| Formula | Space group | Theory | Position of the reflectivity dip [nm] | Minimum reflectance of the dip [%] |
|---|---|---|---|---|
| rock-salt SmBi | - | r2SCAN+rVV10 | 610 | 40 |
| LuCr2Si2 | I4/mmm, no. 139 | r2SCAN | 460 | 40 |
| Mg5BiSb2 | Immm, no. 71 | r2SCAN+rVV10 | 460 | 43 |
| SrLaAgGe | F-43m | r2SCAN | 670 | 47 |